DFT results

NaAlCrF6 (space group #102) / r2SCAN+U (remark: the magnetic order is undecided) / total magnetic moment 4.00 μB per formula unit
RuSn2H6 (space group #225) / r2SCAN+rVV10 / total magnetic moment 0.00 μB per formula unit
NaCl-type manganese(II) telluride / r2SCAN+rVV10 / total magnetic moment 0.00 μB per formula unit
TiCoNi2Ge2 (space group #99) / WC (remark: another spin order may be lower) / total magnetic moment 1.52 μB per formula unit
half-Heusler MnIrSn / optB88-vdW (remark: other calculations of this phase find no net moment) / total magnetic moment 3.45 μB per formula unit
α-sodium cobalt phosphate / r2SCAN+U / total magnetic moment 0.00 μB per formula unit
FeNi4Zn2Sn (space group #123) / PBEsol+SOC (remark: not the ground state) / total magnetic moment 3.44 μB per formula unit
La2Pd4Al3 (space group #64) / r2SCAN+rVV10 / total magnetic moment 0.00 μB per formula unit
RuCd8Ge7P16 (space group #82) / r2SCANh / total magnetic moment 0.00 μB per formula unit
Mg4InPSe4 (space group #156) / r2SCAN+rVV10 / total magnetic moment 0.00 μB per formula unit
CsMgBeClF4 (space group #160) / HSE06 hybrid DFT / total magnetic moment 0.00 μB per formula unit
La2FeAlO6 (space group #148) / HSE06 hybrid DFT / total magnetic moment 0.00 μB per formula unit
CuGa7Si8O28 (space group P1) / r2SCAN meta-GGA / total magnetic moment 0.00 μB per formula unit
Ni3AsF12 (space group #229) / PBE+U (remark: another spin order may be lower) / total magnetic moment 4.99 μB per formula unit
Mg2ZnAs2 (space group #156) / r2SCAN meta-GGA / total magnetic moment 0.00 μB per formula unit
VFeRhPt (space group #47) / DFT (PBEsol) (remark: doubtful) / total magnetic moment 1.69 μB per formula unit
Y2MnIrPb2 (space group P-4m2) / DFT (PBEsol) (remark: another spin order may be lower) / total magnetic moment 3.71 μB per formula unit
Fe2(S2)(SO4)2·22H2O (space group #2) / r2SCAN+rVV10 / total magnetic moment 0.00 μB per formula unit
CaZrNi2Si2 (space group #164) / r2SCAN meta-GGA / total magnetic moment 0.00 μB per formula unit
LiCa7Zr8(BO3)16 (space group #1) / PBE0 (remark: the magnetic order is undecided) / total magnetic moment 1.00 μB per formula unit
Y4NCl5 (space group #12) / vdW-DF3-opt2 / total magnetic moment 0.00 μB per formula unit
Gd3InN (space group #221) / PW91 / total magnetic moment 21.67 μB per formula unit
Sc2VRu3 (space group #194) / r2SCAN meta-GGA (remark: the magnetic order is undecided) / total magnetic moment 0.00 μB per formula unit
Ni7Cu3 (space group #12) / r2SCAN+rVV10 / total magnetic moment 4.12 μB per formula unit